First-principles data

formula & space group & system & theory & remark & result \\
\hline
TiNbRh2 (112) & I4/mmm & - & DFT (r2SCAN) & - & work function 4.28 eV \\
Cs6BaBr8 & R-3 & - & hybrid DFT (HSE06) & - & theoretical Eg 5.37 eV \\
Rb2TlNpBr6 & P2_1/c & - & r2SCAN+rVV10 & - & m*h,a 12 m_e; hole effective mass along [010] 19 m_e \\
MoMn5 & F-43m & - & DFT (r2SCAN) & - & intensity reflection coefficient at 450 nm 60 %; intensity reflection coefficient at 550 nm 63 %; intensity reflection coefficient at 633 nm 65 %; intensity reflection coefficient at 650 nm 65 % \\
Cr7(PO4)6 & P-1 & - & hybrid DFT (HSE06) & - & ΔEf -2.33 eV atom⁻¹ \\
RhPS & P213 & at 300 K & DFT (r2SCAN) & - & median mean free path of heat carriers 200 nm; median phonon group velocity (heat-carrying modes) 3.9 km s⁻¹; median phonon lifetime (heat-carrying modes) 39 ps \\
KNaS & Pnma & - & DFT (r2SCAN) & - & magnetic moment 0.00 μB per atom \\
Ca2MgAu3Al4 & C222 & Ge replacing Al (site 3 of 3), 1 in every 12 substituted & DFT (r2SCAN) & - & substitution energy -0.38 eV \\
BaMn(PO4)F2 & P2_1/c & - & r2SCAN+U & - & energy separation to the next valence band of the same spin 0.00 eV \\
TaF & P-1 & - & DFT (r2SCAN) & - & density 10.66 g/cm³; energy above the lowest-energy combination of other phases 103 meV per atom; E_coh per atom 6.41 eV atom⁻¹; Fermi-level density of states 0.45 per eV per atom \\
RbNaPu2Br8 & P2/m & - & hybrid DFT (HSE06) & - & theoretical Eg 3.44 eV \\
a-GeAsS (atomic ratio Ge:As:S = 8:12:80) & - & - & r2SCAN with HSE06's shift & a learned potential made the glass & index of refraction at 1550 nm 2.152 \\
ordered Sn0.25Ge0.25Si0.5 & I-42d & mobile holes (h⁺) & HSE06 + SOC & - & Seebeck coefficient α for a doping density of 1e+18/cm³ at 600 K 528 μV K⁻¹; Seebeck coefficient α for a doping density of 1e+19/cm³ at 600 K 334 μV K⁻¹; Seebeck coefficient α for a doping density of 1e+20/cm³ at 600 K 165 μV K⁻¹; Seebeck coefficient α for a doping density of 1e+21/cm³ at 600 K 62 μV K⁻¹ \\
V2CoPd & P4/mmm & Ag replacing Pd, 1 in every 8 substituted & MACE-MPA-0 (machine-learned potential) & - & substitution energy 1.31 eV \\
Ba4Hf3O10 & I4/mmm & Sr substituting for Ba (9-fold site), 1 in 8 & DFT (PBEsol) & - & substitution energy 0.10 eV \\
MnCo & Pm-3m & - & DFT (PBEsol) & - & mean density of states in a window of roughly ±0.2 eV centred on EF 0.900 states/eV per atom; average Fermi velocity 3.222 10⁵ m/s; spin polarization near EF 81.13 %; largest local spin magnetic moment μ_spin 2.732 μB \\